- monoclinic SiBr₄ [C2/c, no. 15], at 8 GPa: PBEsol+D3 (remark: doubtful) directional harmonic mean hole mass ⟨1/mh*⟩⁻¹ 0.959 m_0
- Ba2Cu2Cd2Te5 [P1], P1 order with 59% unlike pairs: DFT-PBEsol directional harmonic mean hole mass ⟨1/mh*⟩⁻¹ 0.341 m_0, G_VRH 12.95 GPa, Hill-averaged Young's modulus 34.33 GPa, maximum zone-centre vibrational frequency of the computational cell 172.1 1/cm, energy relative to the C2/m ordering 22.04 meV/atom, Hill-averaged Poisson ratio 0.326
- cubic ScGaBr₆ [Fm3̄m, no. 225], on the lattice of YGaBr6: DFT-PBEsol (remark: doubtful: the gap is so narrow that the bands may be inverted) directional harmonic mean hole mass ⟨1/mh*⟩⁻¹ 1.113 m_0
- tetragonal KAu₂P [I4̄2d, no. 122], +1.5% biaxial strain in the (001) plane: DFT-r2SCAN directional harmonic mean hole mass ⟨1/mh*⟩⁻¹ 0.386 m_0, strain-induced change in total energy 0.861 meV/atom, average in-plane stress (σxx + σyy)/2 (tensile > 0) 0.322 GPa
- MgZn6Se5Te2 [R3m], -0.8% biaxial strain in the (0001) plane: DFT-r2SCAN directional harmonic mean hole mass ⟨1/mh*⟩⁻¹ 0.386 m_0, strain-induced change in total energy 1.229 meV/atom, average in-plane stress (σxx + σyy)/2 (tensile > 0) -0.932 GPa
- tetragonal K₄OBr₂ [I4/mmm, no. 139], +1% uniaxial strain along [110]: DFT-PBEsol (remark: doubtful) directional harmonic mean hole mass ⟨1/mh*⟩⁻¹ 1.439 m_0
- FrAgHgS2 [I-4m2]: PBEsol+SOC (remark: doubtful: the gap is so narrow that the bands may be inverted) directional harmonic mean hole mass ⟨1/mh*⟩⁻¹ 0.272 m_0
- rhombohedral Cs₃Na₃As₂ [R3̄m, no. 166]: DFT-r2SCAN (remark: doubtful) directional harmonic mean hole mass ⟨1/mh*⟩⁻¹ 1.751 m_0
- monoclinic Ag₂CdSiSSe₃ [Cm, no. 8]: DFT-PBEsol directional harmonic mean hole mass ⟨1/mh*⟩⁻¹ 0.660 m_0, G_VRH 16.04 GPa, Hill-averaged Young's modulus 44.11 GPa, Hill-averaged Poisson ratio 0.375, polycrystalline longitudinal elastic wave velocity vl 3.851 km/s
- CsCl-type CaO: DFT-r2SCAN directional harmonic mean hole mass ⟨1/mh*⟩⁻¹ 0.742 m_0
- trigonal Ca₃Al₃Sn₂SbO₁₄ [P321, no. 150]: DFT-r2SCAN (remark: doubtful) directional harmonic mean hole mass ⟨1/mh*⟩⁻¹ 2.862 m_0
- tetragonal RbCsAg₄P₂ [I4̄m2, no. 119]: rev-vdW-DF2 directional harmonic mean hole mass ⟨1/mh*⟩⁻¹ 0.385 m_0
- tetragonal LiKSO₄ [I4̄, no. 82]: DFT-r2SCAN (remark: doubtful) directional harmonic mean hole mass ⟨1/mh*⟩⁻¹ 7.452 m_0
- monoclinic Mg₂SiGeO₆ [C2/m, no. 12]: DFT (LDA) (remark: doubtful) directional harmonic mean hole mass ⟨1/mh*⟩⁻¹ 2.752 m_0
- hexagonal NaCuS [P6̄m2, no. 187]: DFT-r2SCAN directional harmonic mean hole mass ⟨1/mh*⟩⁻¹ 0.437 m_0
- monoclinic CuAgAl₂S₃Te [Cm, no. 8]: PBEsol+D3(BJ) (remark: doubtful) directional harmonic mean hole mass ⟨1/mh*⟩⁻¹ 0.487 m_0
- monoclinic Ba₄Tl₃InP₄ [Cm, no. 8]: r2SCAN+D4 directional harmonic mean hole mass ⟨1/mh*⟩⁻¹ 0.517 m_0
- brookite (TiO₂), +1.5% biaxial strain in the (001) plane: GFN1-xTB (tight binding) directional harmonic mean hole mass ⟨1/mh*⟩⁻¹ 3.138 m_0, strain-induced change in total energy 3.657 meV/atom, average in-plane stress (σxx + σyy)/2 (tensile > 0) 3.977 GPa [observed: unstrained TiO2 (anatase, I41/amd): hole mass 0.8 m_e (298 K)]
- MgZnSe2 [P3m1]: WC directional harmonic mean hole mass ⟨1/mh*⟩⁻¹ 0.339 m_0
- monoclinic Cd₂ZnWO₆ [P2₁/c, no. 14]: DFT-r2SCAN (remark: doubtful) directional harmonic mean hole mass ⟨1/mh*⟩⁻¹ 0.732 m_0
- rhombohedral InGa₄P₅ [R3m, no. 160]: DFT-r2SCAN directional harmonic mean hole mass ⟨1/mh*⟩⁻¹ 0.288 m_0
- trigonal CdZnS₂ [P3m1, no. 156], +2% biaxial strain in the (0001) plane: DFT-PBEsol directional harmonic mean hole mass ⟨1/mh*⟩⁻¹ 0.405 m_0, strain-induced change in total energy 5.525 meV/atom, average in-plane stress (σxx + σyy)/2 (tensile > 0) 2.138 GPa
- tetragonal ScPb₂TaO₆ [P4/mmm, no. 123], at 16 GPa: DFT-r2SCAN (remark: doubtful) directional harmonic mean hole mass ⟨1/mh*⟩⁻¹ 0.470 m_0
- trigonal Zr₃Si₅C₈ [P3m1, no. 156]: SCAN directional harmonic mean hole mass ⟨1/mh*⟩⁻¹ 0.393 m_0
- rhombohedral Cu₃TaS₃Te [R3m, no. 160], +1% uniaxial strain along [1-100]: rev-vdW-DF2 directional harmonic mean hole mass ⟨1/mh*⟩⁻¹ 0.644 m_0
- cubic Pb₂ScBiO₆ [Fm3̄m, no. 225]: DFT-PBEsol (remark: doubtful) directional harmonic mean hole mass ⟨1/mh*⟩⁻¹ 1.563 m_0
- orthorhombic PbH₃Cl [Cmc2₁, no. 36]: r2SCAN+rVV10 directional harmonic mean hole mass ⟨1/mh*⟩⁻¹ 1.704 m_0
- cubic NaPbIrH₆ [F4̄3m, no. 216]: OFR2 (remark: doubtful) directional harmonic mean hole mass ⟨1/mh*⟩⁻¹ 2.358 m_0
- orthorhombic Ca₂ZnTe₃ [Immm, no. 71]: mTASK directional harmonic mean hole mass ⟨1/mh*⟩⁻¹ 0.390 m_0
- trigonal Ca₂PbTe₃ [P3̄m1, no. 164]: DFT (LDA) directional harmonic mean hole mass ⟨1/mh*⟩⁻¹ 0.258 m_0
- tetragonal GaAl₄N₅ [I4/m, no. 87]: TPSS (remark: doubtful) directional harmonic mean hole mass ⟨1/mh*⟩⁻¹ 0.579 m_0
- C12H30I4N2 [C2/m], at 3 GPa: DFT-r2SCAN (remark: doubtful) directional harmonic mean hole mass ⟨1/mh*⟩⁻¹ 3.090 m_0